Calculated properties

r2SCAN run on Fe₂NiGe₂ (space group No. 51) finished: shortest Fe–Ge distance = 2.37 Å, d_NN(Fe–Fe) = 2.48 Å, d_NN(Ni–Ni) = 2.48 Å
r2SCAN run on Hg3ZnTe4 (space group R3m), (11-20) surface, 9.1 Å film finished: surface EA = 4.06 eV
r2SCAN run on Mo₂P₃ (space group No. 12) finished: Bader volume averaged over Mo sites = 13.3 Å^3, Bader volume averaged over P sites = 17.0 Å^3
r2SCAN+rVV10 run on C₈H₇IO₂Ru (space group No. 2) finished: heat of formation = -0.23 eV atom⁻¹